When GdAs in Fm-3m, cubic is calculated with revPBE+D3, the magnetic moment is 6.99 μB/formula unit.